CuBe2GaTe4 (space group I-4), temperature: 300 by r²SCAN+rVV10 → κph ∥ c (300 K, BTE, r2SCAN) 18.01 W/(m·K)